Computed values

DFT (PBEsol) run on Hf3GeO8 (#65) finished: volume of the unit cell (Z = 2) = 281.0 Å³